Simulation summary

strontium cobalt ruthenium oxide (Sr6Co2RuO12) (space group C2/m, no. 12); r²SCAN+U; spin polarisation of current: 100 %
Cu3Nb(PO4)4 (space group Pm); DFT (r2SCAN); spin polarisation of current: 100 %
Tl2CrBr4 (space group I4/mmm); r²SCAN+U+rVV10; spin polarisation of current: 100 %
rubidium chromium hafnium oxide (RbCr2HfO8) (space group C2/m, no. 12); r²SCAN+U; spin polarisation of current: 100 %
CrS2Se4V2 (space group P3m1, no. 156); r²SCAN+rVV10; spin polarisation of current: 90 %
lithium titanium vanadium selenide (LiTiVSe4) (space group Cm, no. 8); DFT (r2SCAN); spin polarisation of current: 96 %